Simulation summary

Crystal; Space group; Case; Theory; Remark; Result
Ca3AsN; Pnma; -; r2SCAN meta-GGA; -; "elastic constant (C44) 51.1 GPa; elastic constant (C55) 50.4 GPa; elastic constant (C66) 51.8 GPa"
Mn2FeOsSi8; I4/mmm; -; r2SCAN meta-GGA; -; "density of states within about 0.4 eV of the Fermi level 0.394 states/eV per atom; highest zone-centre vibration of the computed cell 551.3 cm⁻¹"
BaMnSi; Cmcm; -; r²SCAN+rVV10; -; "exfoliation energy 22.8 meV/Å²; exfoliation energy 70 meV/atom; exfoliation energy from a better stacking 27.0 meV/Å²; layer states at Fermi level 0.26 per eV per atom; layer band overlap 0.12 eV"
ScMgAl; P63/mmc; -; r2SCAN meta-GGA; -; "mean Bader basin volume (Sc) 14.2 Å³; mean Bader basin volume (Mg) 7.2 Å³; mean Bader basin volume (Al) 40.2 Å³"
Ag2Al2TeSe3; C2; F_Te center, optimal growth conditions for forming the defect; r²SCAN+rVV10 with HSE06 band edges; -; formation energy with Fermi level in mid gap 1.97 eV
Mg5Zn2Al; P63/mmc; -; r2SCAN meta-GGA; -; "width of hyperbolic range 0.00 eV; mean interband ε2 from 800 to 2500 nm 47"
LaIn2Ga; P4/mmm; -; r2SCAN meta-GGA; -; "quadrupole coupling size (In) 202 MHz; highest NQR line (In) 33.5 MHz; field gradient Vzz (Ga) 7.79 ×10²¹ V/m²; field gradient's asymmetry (Ga) 0.00; quadrupole coupling size (Ga) 32.2 MHz; highest NQR line (Ga) 16.1 MHz"
Ag3SiSe4; I-42m; (110) slab, outermost layer AgSiSe2, subsurface Se; r²SCAN+rVV10; -; work function 5.67 eV
ZnInGaO4; R3m; Si_Ga center, optimal growth conditions for forming the defect; r²SCAN with HSE06 band edges; further charges may be stable; "formation energy with Fermi level at valence band top (charge +1) -1.98 eV; formation energy with Fermi level at valence band top (charge 0) 1.00 eV"
Rb2As3; Fmmm; -; r²SCAN+rVV10; -; "lowest optical vibration at Γ 19 cm⁻¹; highest vibration at Γ, without the longitudinal shift 288 cm⁻¹"
Sr8Ni4O15; C2/m; -; r2SCAN meta-GGA; -; net magnetic moment 0.00 μB per atom
La3CuSiS7; P63; (11-20) slab, outermost layer a half layer of Cu2Si2S2, subsurface 2 S; r2SCAN meta-GGA; -; surface energy 0.90 J/m²